DFT results

MgAuIn2 (space group Cmcm) by r²SCAN → E above hull 53 meV atom⁻¹, crystal binding energy relative to isolated atoms 2.78 eV atom⁻¹, density of states at the Fermi energy 0.33 per eV per atom, γ_bare 3.16 mJ/(mol K²), ρ_calc 8.55 g/cm^3, formation energy per atom including spin-orbit coupling -0.312 eV atom⁻¹
Fe2Pt9In (space group P4/mmm) by r²SCAN → E above hull 0.0 meV atom⁻¹, crystal binding energy relative to isolated atoms 5.58 eV atom⁻¹, density of states at the Fermi energy 0.68 per eV per atom, γ_bare 19.2 mJ/(mol K²), ρ_calc 18.08 g/cm^3, formation energy per atom including spin-orbit coupling -0.319 eV atom⁻¹
Zr2CoGe (space group Pmn2_1) by r²SCAN → E above hull 76 meV atom⁻¹, crystal binding energy relative to isolated atoms 5.57 eV atom⁻¹, density of states at the Fermi energy 0.86 per eV per atom, γ_bare 8.12 mJ/(mol K²), ρ_calc 7.29 g/cm^3
TmOsB2 (space group Pnma) by r²SCAN (remark: 4f levels left out) → E above hull 0.0 meV atom⁻¹, density of states at the Fermi energy 0.35 per eV per atom, γ_bare 3.28 mJ/(mol K²), ρ_calc 13.11 g/cm^3, formation energy per atom including spin-orbit coupling -0.699 eV atom⁻¹
TiRhSn (space group P-62m) by r²SCAN → E above hull 81 meV atom⁻¹, crystal binding energy relative to isolated atoms 5.08 eV atom⁻¹, density of states at the Fermi energy 0.34 per eV per atom, γ_bare 2.43 mJ/(mol K²), ρ_calc 8.77 g/cm^3, formation energy per atom including spin-orbit coupling -0.618 eV atom⁻¹
Nb6RuPt (space group Pm-3) by r²SCAN → E above hull 0.0 meV atom⁻¹, crystal binding energy relative to isolated atoms 6.69 eV atom⁻¹, density of states at the Fermi energy 0.57 per eV per atom, γ_bare 10.72 mJ/(mol K²), ρ_calc 10.32 g/cm^3, formation energy per atom including spin-orbit coupling -0.371 eV atom⁻¹
Nb3VTe6 (space group P6_322) by r2SCAN+rVV10 → E above hull 0.0 meV atom⁻¹, crystal binding energy relative to isolated atoms 4.62 eV atom⁻¹, density of states at the Fermi energy 0.13 per eV per atom, γ_bare 3.0 mJ/(mol K²), ρ_calc 7.37 g/cm^3, formation energy per atom including spin-orbit coupling -0.588 eV atom⁻¹
Zr6PdZn (space group Pm-3) by r²SCAN → E above hull 66 meV atom⁻¹, crystal binding energy relative to isolated atoms 5.17 eV atom⁻¹, density of states at the Fermi energy 1.27 per eV per atom, γ_bare 24.00 mJ/(mol K²), ρ_calc 7.26 g/cm^3
NiIr5 (space group Amm2) by r²SCAN → E above hull 83 meV atom⁻¹, crystal binding energy relative to isolated atoms 6.64 eV atom⁻¹, density of states at the Fermi energy 1.02 per eV per atom, γ_bare 14.46 mJ/(mol K²), ρ_calc 20.53 g/cm^3, formation energy per atom including spin-orbit coupling 0.070 eV atom⁻¹
ordered TiTa0.5Nb0.5 (space group F-43m) by r²SCAN → E above hull 43 meV atom⁻¹, crystal binding energy relative to isolated atoms 5.90 eV atom⁻¹, density of states at the Fermi energy 1.21 per eV per atom, γ_bare 5.70 mJ/(mol K²), ρ_calc 8.66 g/cm^3, formation energy per atom including spin-orbit coupling 0.039 eV atom⁻¹
CoSi2 (space group Cmce) by r²SCAN → E above hull 61 meV atom⁻¹, crystal binding energy relative to isolated atoms 5.03 eV atom⁻¹, density of states at the Fermi energy 0.22 per eV per atom, γ_bare 1.56 mJ/(mol K²), ρ_calc 5.21 g/cm^3 [measured: CoSi2 (Fm-3m): cohesive energy 341.1 kcal/mol (latent heat of sublimation), Sommerfeld coefficient 3.69 mJ/(mol K²) (low-temperature specific heat), density 4.9 g/cm³ (300 K)]
Ca3NiP2 (space group Pnma) by r²SCAN → E above hull 34 meV atom⁻¹, crystal binding energy relative to isolated atoms 4.02 eV atom⁻¹, density of states at the Fermi energy 0.12 per eV per atom, γ_bare 1.74 mJ/(mol K²), ρ_calc 3.11 g/cm^3
Mg8CoGa2 (space group C2/m) by r²SCAN → E above hull 83 meV atom⁻¹, crystal binding energy relative to isolated atoms 2.21 eV atom⁻¹, density of states at the Fermi energy 0.35 per eV per atom, γ_bare 9.0 mJ/(mol K²), ρ_calc 3.02 g/cm^3
La2MoN3 (space group Immm) by r²SCAN → E above hull 39 meV atom⁻¹, crystal binding energy relative to isolated atoms 5.91 eV atom⁻¹, density of states at the Fermi energy 0.45 per eV per atom, γ_bare 6.36 mJ/(mol K²), ρ_calc 7.26 g/cm^3
PdGa4 (space group P-42_1c) by r²SCAN → E above hull 113 meV atom⁻¹, crystal binding energy relative to isolated atoms 3.26 eV atom⁻¹, density of states at the Fermi energy 0.33 per eV per atom, γ_bare 3.90 mJ/(mol K²), ρ_calc 7.53 g/cm^3
Mg3RhIn3 (space group P6_3/mmc) by r²SCAN → E above hull 42 meV atom⁻¹, crystal binding energy relative to isolated atoms 2.81 eV atom⁻¹, density of states at the Fermi energy 0.37 per eV per atom, γ_bare 6.02 mJ/(mol K²), ρ_calc 5.95 g/cm^3